With r²SCAN+rVV10 with HSE06 band edges, we obtain for a magnesium atom occupying a copper lattice site in CuHgSeBr in Pmma a transition level above valence band (+1/-1) of 1.50 eV and a transition level below conduction band (+1/-1) of 0.32 eV. With r²SCAN + spin-orbit coupling, we obtain for electron transport in Sr3Lu4O9 in R3 a Seebeck coefficient at 300 K (doping 1e+18 per cm³) of -384 μV/K, a Seebeck coefficient at 300 K (doping 1e+19 per cm³) of -196 μV/K and a Seebeck coefficient at 300 K (doping 1e+20 per cm³) of -60 μV/K. Calculations on Na2ScSbSe4 in P2/m with r²SCAN+rVV10 yield a hole mass (at 4° from a) of 0.28 m_e, a hole mass (along b) of 1.2 m_e and a hole mass (at 4° from the normal to the ab plane) of 2.4 m_e. Calculations on Ba12PdAu6 in R-3 with DFT (r2SCAN) yield an energy of formation of -0.57 eV per atom. With the RPA on the spins' coupling (on r²SCAN+U's orbitals), we obtain for K4MnF6 in R-3c (remark: too small to rank the orders) a lead of parallel spins by the RPA of 0.0 meV per magnetic atom. With r²SCAN+rVV10, we obtain for Na3DyI6 in C2 an electron mass (at 11° from the normal to the bc plane) of 1.2 m_e, an electron mass (at 11° from c) of 1.5 m_e and an electron mass (along b) of 1.6 m_e. With Boltzmann equation in PBEsol, we obtain for Cu2HgSnTeS3 in Cm (temperature: 300) a mean width of the phonons, as a share of their frequency, at 300 K by the Boltzmann equation in PBEsol of 2.93 % and a share of the lattice thermal conductivity that is tunnelling between modes at 300 K by the Boltzmann equation in PBEsol of 3.56 %. Calculations on a molybdenum atom occupying a niobium lattice site in ScNbAs in P4/nmm (1 in every 8 substituted) with DFT (r2SCAN) yield a density of states within about 0.4 eV of the Fermi level of 0.574 states/eV per atom. Calculations on C14H15N5O6 in Pc with r²SCAN+rVV10 shifted to the HSE06 gap yield a refractive index at 589 nm (at 44° from c) of 1.50, a refractive index at 589 nm (along b) of 1.96 and a refractive index at 589 nm (at 27° from a) of 2.58. With r²SCAN+rVV10, we obtain for MgSn4Te5 in R-3m (absolute temperature 300 K) (remark: These force constants put the top of the spectrum at 202 cm⁻¹, where frozen waves give 222, so the fit is doubtful) a lattice thermal conductivity within one 100 nm grain (a) of 0.94 W/(m K), a lattice thermal conductivity within one 100 nm grain (b) of 0.94 W/(m K) and a lattice thermal conductivity within one 100 nm grain (c) of 0.86 W/(m K). Calculations on an yttrium vacancy in yttrium oxytungstate in P212121 (Wyck. 4a, frac. coords. 0.02 0.1 0.47) with r²SCAN with HSE06 band edges yield an emission width at 300 K (electron capture at charge -2) of 0.72 eV. With DFT (r2SCAN), we obtain for Ca2ZnP2 in Cmc21 (absolute temperature 300 K) a median speed (heat carriers along the worst direction) of 2.5 km/s and a median lifetime (heat carriers along the worst direction) of 12 ps.